In experiments on KClO4 (Pnma), the band gap is 6.0 eV (approximate value). According to r2SCANh, orthorhombic potassium perchlorate has a calculated least direct gap of 7.90 eV.